DFT results

At the r2SCAN level, Ho5 Ni2 Sb1 [I4/mcm, No. 140] shows a C_abs/V of a small sphere in water (400–700 nm) of 20 μm²/μm³ and a C_abs/V of a small sphere in water (700–1350 nm) of 5.9 μm²/μm³.